First-principles data

ordered InSe0.5S0.5 (P-6m2) | LDA | volume of the conventional unit cell 211.5 Å³ | number of atoms in the cell 8